First-principles data

triclinic Nb<sub>5</sub>S<sub>2</sub> (P-1); r2SCAN meta-GGA; density of states within about 0.4 eV of the Fermi level 0.668 states/eV per atom
rhombohedral BiFeTiNaO<sub>6</sub> (R3); DFT-LDA; density of states within about 0.4 eV of the Fermi level 0.353 states/eV per atom; spin polarisation near the Fermi level 21.77 %; largest spin moment on one atom 3.250 μB
MgNi2O4 (Fd-3m); DFT-LDA; density of states within about 0.4 eV of the Fermi level 0.602 states/eV per atom; spin polarisation near the Fermi level 72.46 %; largest spin moment on one atom 0.713 μB
cubic NiV<sub>6</sub>P (Pm-3); DFT (PBEsol); density of states within about 0.4 eV of the Fermi level 1.287 states/eV per atom; spin polarisation near the Fermi level -0.06 %; largest spin moment on one atom 0.156 μB
monoclinic Al<sub>7</sub>Ag<sub>2</sub>Y<sub>3</sub> (C2/m), Ni on the Al site (6-fold site), 1 in 21; r2SCAN meta-GGA; density of states within about 0.4 eV of the Fermi level 0.417 states/eV per atom
CrRh2Pb (I4/mmm), +2% biaxial strain in the (001) plane; DFT (PBEsol); density of states within about 0.4 eV of the Fermi level 0.660 states/eV per atom; largest spin moment on one atom 2.891 μB; energy relative to the unstrained cell 7.845 meV/atom; mean in-plane stress, positive in tension 3.668 GPa
trigonal ZrPt<sub>3</sub>TeSe<sub>7</sub> (P3m1), +1.5% uniaxial strain along [11-20]; r2SCAN+D3(BJ); density of states within about 0.4 eV of the Fermi level 0.246 states/eV per atom; energy relative to the unstrained cell 1.923 meV/atom; uniaxial stress, positive in tension 1.722 GPa
cubic GaV<sub>4</sub>S<sub>8</sub> (F-43m), -1.5% biaxial strain in the (001) plane; DFT (PBEsol); density of states within about 0.4 eV of the Fermi level 0.630 states/eV per atom; energy relative to the unstrained cell 4.006 meV/atom; mean in-plane stress, positive in tension -2.561 GPa
Pd2Ge (I4/mmm), Zn substituting for Ge, 1 in 8; HISS; density of states within about 0.4 eV of the Fermi level 0.329 states/eV per atom
YbOs2 (P63/mmc), Lu substituting for Yb, 1 in 12; r2SCAN meta-GGA (remark: doubtful); density of states within about 0.4 eV of the Fermi level 2.785 states/eV per atom
orthorhombic Cu<sub>4</sub>Ge<sub>2</sub>Se<sub>3</sub>S<sub>3</sub> (Pmm2), Pmm2 order with 50% unlike pairs; DFT (PBEsol); density of states within about 0.4 eV of the Fermi level 0.346 states/eV per atom; energy relative to the Pmm2 order with 56% unlike pairs 58.10 meV/atom
cubic AlCe<sub>3</sub>N (Pm-3m), Pb on the Al site, 1 in 7; MGGAC; density of states within about 0.4 eV of the Fermi level 0.831 states/eV per atom; spin polarisation near the Fermi level 42.02 %; net spin moment of the cell 20.38 μB; largest spin moment on one atom 0.958 μB